DFT results

PET-MAD, by classical dynamics run on Sr2CaH6 (P-62m), element: H, temperature: 600, vacancies: 2 finished: log10 of the H tracer diffusion coefficient (or its upper bound) at 600 K with 2% H vacancies, from MD with a universal interatomic potential = -6.54 cm²/s, log σ_ion (or upper bound) for H from uMLIP MD at T = 600 K and 2% H-site vacancy concentration = -1.39 S/cm, Arrhenius barrier E_act for H diffusion at a vacancy fraction of 2% on H sites, by MD with a universal ML force field = 0.43 eV